Computed values

1. tetragonal Sr5OSe4 (space group I4, tetragonal): r²SCAN+rVV10 maximum phonon frequency 337 cm⁻¹, highest longitudinal-optic mode frequency at the Brillouin zone centre 329 cm⁻¹, mean phonon frequency 133 cm⁻¹, Debye temperature Θ_D based on the mean phonon frequency ⟨ω⟩ 255 K, largest phonon DOS gap 23 cm⁻¹, zero-point vibrational energy (ZPVE) 24.8 meV/atom
2. rhombohedral Mg2MnWO6 (space group R3, rhombohedral): r²SCAN+U maximum phonon frequency 807 cm⁻¹, highest longitudinal-optic mode frequency at the Brillouin zone centre 805 cm⁻¹, mean phonon frequency 376 cm⁻¹, Debye temperature Θ_D based on the mean phonon frequency ⟨ω⟩ 721 K, zero-point vibrational energy (ZPVE) 69.9 meV/atom
3. BaSrAs4 (space group Pm): r²SCAN+rVV10 (remark: may be too low, without LO-TO splitting) maximum phonon frequency 252 cm⁻¹